DFT results

La2Pd3CuGe4 (#115) was studied in DFT (r2SCAN), where its permittivity at 633 nm (ε1) equals -2.2 and its permittivity at 633 nm (ε2) equals 12.

Within DFT (r2SCAN), TiNb2Pt (P42/mmc) is found to have an electrons per atom (filled shells, Ti 3d) of 2.8, a band centre from the Fermi level (filled shells, Ti 3d) of -1.50 eV, an electrons per atom (filled shells, Nb 4d) of 4.3, a band centre from the Fermi level (filled shells, Nb 4d) of -2.34 eV, an electrons per atom (filled shells, Pt 5d) of 8.7 and a band centre from the Fermi level (filled shells, Pt 5d) of -4.39 eV.

K2CaV2O7 (#2) was studied in DFT (r2SCAN), where its electron Frohlich coupling equals 12.9, its hole Frohlich coupling equals 11.6 and its mean longitudinal polar phonon equals 49 meV.

A V_Te center in CaAgSbTe3 (#11) (Wyckoff position 2e (0.74, 0.25, 0.99), at the chemical potential limit most favorable to the defect) was studied in r2SCAN+rVV10 with HSE06 band edges (remark: further charges may be stable), where its formation energy with Fermi level at valence band top (charge +2) equals 0.88 eV, its formation energy with Fermi level at valence band top (charge +1) equals 1.68 eV and its formation energy with Fermi level at valence band top (charge 0) equals 1.62 eV.

A Ga_i center in InGaO3 (#148) (at the chemical potential limit most favorable to the defect) was studied in r2SCAN with HSE06 band edges (remark: further charges may be stable), where its formation energy with Fermi level in mid gap equals -1.97 eV.

Zr2Al2C3 (#12) was studied in OFR2, where its density of states within about 0.2 eV of the Fermi level equals 0.318 states/eV per atom.

Within r2SCAN shifted to the HSE06 gap + SOC, FrPbBiCl6 (#149) is found to have a refractive index at 589 nm (across c) of 1.94 and a refractive index at 589 nm (along c) of 1.92.

Within DFT (r2SCAN), NbB2 on InGaAs2(001) is found to have an interface energy of 1.36 J/m².

Within r2SCAN+rVV10, PbLaAgTe3 (P21/m) is found to have a mean Bader basin volume (Ag) of 21.1 Å³, a mean Bader basin volume (Pb) of 26.4 Å³, a mean Bader basin volume (La) of 23.9 Å³ and a mean Bader basin volume (Te) of 40.9 Å³.

Cs2VCl5F (#107) was studied in r2SCAN+U+rVV10, where its mean Bader charge (Cs) equals 0.88 e, its mean Bader charge (V) equals 2.05 e, its mean Bader charge (Cl) equals -0.64 e and its mean Bader charge (F) equals -0.63 e.

Within r2SCAN + SOC, hole carriers in Ga2TeSe2 (#109) is found to have a highest power factor over relaxation time (with a coefficient of at least 100 microvolt per K, 300 K) of 2.6 ×10¹⁰ W/(m K² s).

Within PBEsol + SOC, ordered TiSb0.5P0.5 (#194) is found to have a highest phonon energy of 52 meV.

Na3PaI2Cl6 (#12) was studied in hybrid DFT (HSE06), where its calculated least direct gap equals 2.19 eV, its calculated band gap with spin-orbit coupling equals 1.75 eV and its calculated least direct gap with spin-orbit coupling equals 1.75 eV.

Within DFT (r2SCAN), Y2Ir5InSi2 (#127) is found to have a field gradient Vzz (Si) of -1.52 ×10²¹ V/m².

Co2SeS (P2) was studied in r2SCAN+rVV10, where its electrons per atom (filled shells, Co 3d) equals 7.7, its band centre from the Fermi level (filled shells, Co 3d) equals -2.74 eV, its electrons per atom (filled shells, Se 4p) equals 4.5, its band centre from the Fermi level (filled shells, Se 4p) equals -4.23 eV, its electrons per atom (filled shells, S 3p) equals 4.6 and its band centre from the Fermi level (filled shells, S 3p) equals -4.82 eV.

Within DFT-PBEsol, ordered Cs0.5K1.5S (#115) (lattice parameters set to CsRb3S2 values) is found to have a bulk modulus of 12 GPa.